Calculated properties

compound, symmetry, case, theory, result
Cu3RhMg4, P4/mmm, -, r2SCAN, modulus of rigidity 33.9 GPa; modulus of elasticity in tension 90.0 GPa; Poisson's ratio (μ) 0.33; density 5.40 g/cm³; bulk modulus under hydrostatic loading 87.6 GPa; universal elastic anisotropy index 5.7
GaRh5Ti4, P4/mmm, -, r2SCAN, atomic volume 14.5 Å3/atom
AgSrF4, I4/mcm, -, r2SCAN, average spin moment ms per Ag site including the moments it induces 1 μ_B
In3MnTl3Br8, R-3m, -, r2SCAN+U+rVV10, energy offset ΔE to the next same-spin valence band 0.00 eV
BiIn2Zn, P4/mmm, -, r2SCAN+rVV10, Fermi-level DOS including spin-orbit effects 0.40 per eV per atom
AmAtF, P4/nmm, -, r2SCAN+rVV10, largest sphere-integrated spin magnetisation 6.30 μ_B
LaNiAg, Cmcm, "gap: HSE06, wavelength: 248, period: 100, width: 30, height: 150", "PBEsol, with independent particles", refractive index n of the film at 248 nm 1.40; film k at 248 nm 2.29
IrSrSi, P2_13, -, r2SCAN, modulus of rigidity 18.1 GPa; modulus of elasticity in tension 51.1 GPa; Poisson's ratio (μ) 0.41; density 7.52 g/cm³; bulk modulus under hydrostatic loading 91.8 GPa; universal elastic anisotropy index 0.51
InCu4Au4(100), I4/m, thickness t = 12.1 Å, r2SCAN, workfunction 4.79 eV
BiAuPtBaSb, P2_1/m, -, r2SCAN+rVV10, ΔHf -0.74 eV atom⁻¹
PtMo3S7Te, P3m1, -, LDA, atomic volume 18.1 Å3/atom
Fe7PtN2, P4/mmm, -, r2SCAN, atomic volume 11.1 Å3/atom